## amorphous Si89N11 at 2.247 g/cm³
r2SCAN+rVV10 results
remark: a learned potential made the glass
lattice vibrational entropy at 300 K: 2.32 k_B per atom
zero-point energy: 64.9 meV atom⁻¹

## MgScHf2N4 in Imma, orthorhombic
r2SCAN results
energy above hull (E_hull): 13 meV atom⁻¹
atomization energy per atom: 6.59 eV atom⁻¹
DOS(EF): 0.14 per eV per atom
bare linear specific-heat coefficient γb: 2.72 mJ/(mol K²)
D_calc: 8.84 g/cm³
heat of formation with spin-orbit effects included: -1.883 eV atom⁻¹

## rock salt TaC in Fm-3m, cubic
r2SCAN, harmonic results
ratio of the upper to the lower edge of the first phononic band gap (r2SCAN, 1 if gapless): 3.13
E_ZPE (r2SCAN): 68.9 meV atom⁻¹
vibrational contribution to the entropy at 298 K using the r²SCAN functional: 42.6 J/(mol K)
experiment: standard entropy 10.1 cal/(mol K) (298 K, S298 - S0, without zero-point entropy)

## Ca4InSnN2 in Amm2, orthorhombic
r2SCAN results
energy above hull (E_hull): 11 meV atom⁻¹
atomization energy per atom: 3.82 eV atom⁻¹
DOS(EF): 0.20 per eV per atom
bare linear specific-heat coefficient γb: 3.76 mJ/(mol K²)
D_calc: 4.03 g/cm³
heat of formation with spin-orbit effects included: -0.871 eV atom⁻¹